Simulation summary

At the r2SCAN+rVV10 level, Sr(NH3)2I2 (C2/m) shows a field gradient Vzz (Sr) of -9.60 ×10²¹ V/m², a field gradient's asymmetry (Sr) of 0.13, a quadrupole coupling size (Sr) of 70.8 MHz, a highest NQR line (Sr) of 11.8 MHz, a field gradient Vzz (N) of -7.13 ×10²¹ V/m² and a field gradient's asymmetry (N) of 0.02.
At the r2SCAN+rVV10 level, NbSeS (R3m) shows a formation energy of -1.1 eV per atom.
According to HSE, a (100) slab of HfPTe (Immm) (10.8 Å film) has a computed smallest direct gap of 0.431 eV.
At the r²SCAN level, Y3AgCd3Ga2 (P-62m) shows a states at the Fermi level per eV per atom of its element (Y 4d) of 0.61, a states at the Fermi level per eV per atom of its element (Ag 4d) of 0.025, a states at the Fermi level per eV per atom of its element (Cd 4d) of 0.010, a states at the Fermi level per eV per atom of its element (Ga 4s) of 0.008 and a states at the Fermi level per eV per atom of its element (Ga 4p) of 0.34.
At the r²SCAN level, a neutral Ni vacancy defect in cubic Laves phase CeNi2 (Ni-rich) shows a formation energy of 1.6 eV.
At the evGW0@r2SCAN level, Li2BaPH (Cmcm) shows a computed smallest direct gap of 2.366 eV.
According to BLYP, Zr3Pt2Si4 (C2/m) has a density of states within about 0.2 eV of the Fermi level of 0.332 states/eV per atom.
At the r²SCAN level, BaAl2Si2 (I4/mmm) shows a resistivity at 300 K (a) of 32 μΩ cm and a resistivity at 300 K (c) of 40 μΩ cm.